Q: What does HSE06, as a correction to r²SCAN+rVV10 give for TiSn2O4 (001) (space group P42/mbc) (remark: about 0.6 eV less on a face of like energy)?
A: The surface HSE06 ionization potential is 5.54 eV and the surface EA (HSE06) is 3.62 eV.